Crystal, Symmetry, System, Functional, Surface electron affinity (EA) [eV]
La2NbO5, I4/m, "(321) surface, ending in O over O and LaNbO, from the bulk band edges", r2SCAN, 3.73
Ni3(BO3)2, Pnnm, "(011) surface, ending in O over NiO, from the bulk band edges", HSE06, 2.04